DFT results

We ran r²SCAN on cubic PrRh₃C (#221) and found that its ratio of absorption cross-section to particle volume for a small sphere suspended in water at wavelengths of 400 to 700 nm is 10 μm²/μm³ and its ratio of absorption cross-section to particle volume for a small sphere suspended in water at wavelengths of 700 to 1350 nm is 3.7 μm²/μm³.
When monoclinic Ti₄C₃ (#12) is calculated with r²SCAN, the root-mean-square Fermi velocity is 0.36 ×10⁶ m/s, the ħω_ln is 41 meV, the coupling-weighted RMS phonon energy is 49 meV, the λ⟨ω²⟩ is 800 meV², the median phonon energy weighted by α²F(ω)/ω is 37 meV and the energy of the highest-frequency phonon mode is 85 meV.
We ran r²SCAN+rVV10 with HSE06 band edges on a nitrogen monovacancy in triclinic C₂H₄CdN₈O₂ (#2) (Wyck. 2i, x/a = 0.24, y/b = 0.89, z/c = 1.0) and found that its N_unpaired (q = +1) is 0.00, its N_unpaired (q = 0) is 1 and its N_unpaired (q = -1) is 0.00.
When orthorhombic Li₆TeS₂ (#71) is calculated with HSE, the calculated smallest direct band-gap energy Eg,dir is 3.23 eV, the calculated band-gap energy (incl. SOC) is 3.18 eV, the ρ is 2.45 g/cm³ and the formation energy with respect to competing phases is 36 meV per atom.
We ran r²SCAN + spin-orbit coupling on rhombohedral Cs₆PoO₆ (#148) and found that its spin-orbit-induced spin splitting in the valence band is 0.00 meV, its VB spin-splitting coefficient α is 0.00 eV Å, its CB spin splitting is 0.00 meV and its linear spin-splitting coefficient of the conduction band is 0.00 eV Å.
We ran r²SCAN on the monoclinic PtCuBe₂ (1 0 0) surface (#4) and found that its work function is 4.87 eV.
We ran r²SCAN+U+rVV10 on orthorhombic (H₃O)Fe(AsF₆)₂F (#62) and found that its 4p orbital population per As atom (occupied states) is 0.9, its mean energy of the filled arsenic 4p states measured from the valence band edge is -8.21 eV, its 2p orbital population per O atom (occupied states) is 4.9, its mean energy of the filled oxygen 2p states measured from the valence band edge is -8.29 eV, its 2p orbital population per F atom (occupied states) is 5.5 and its mean energy of the filled fluorine 2p states measured from the valence band edge is -5.28 eV.
When Ag2GaSbS4 (Pmn21) is calculated with r²SCAN, the ω_max is 393 cm^-1, the maximum ωLO(Γ) is 385 cm^-1, the average phonon wavenumber is 169 cm^-1, the Debye temperature from the first moment of the phonon density of states is 325 K, the width of the widest forbidden frequency range between phonon bands is 22 cm^-1 and the energy of zero-point lattice vibrations is 31.5 meV per atom.
When tetragonal La₂Au₃Zn₄Sn (#115) is calculated with r²SCAN, the worst-axis ρ0λ is 38.1 ×10⁻¹⁶ Ω m².
We ran rev-vdW-DF2 on monoclinic Zr₂Pt₂S₃Se₅ (#6) and found that its power reflection coefficient at 589 nm is 52.63 %, its refractive index at a wavelength of 589 nm is 3.595, its optical extinction coefficient at a wavelength of 589 nm is 3.041, its refractive index at a wavelength of 193 nm is 1.915 and its optical extinction coefficient at a wavelength of 193 nm is 2.004.
We ran r²SCAN+rVV10 on cubic U₃Bi₄ (#220) and found that its net spin moment is 0.00 Bohr magnetons per atom. As measured, it has a saturation moment per atom of 0.686 μB (Th3P4 type).
When rhombohedral Na₃VO₄·3H₂O (#146) is calculated with r²SCAN, the average partial charge on sodium by Bader partitioning is 0.89 e, the average partial charge on vanadium by Bader partitioning is 2.24 e, the average partial charge on oxygen by Bader partitioning is -1.23 e and the average partial charge on hydrogen by Bader partitioning is 0.62 e.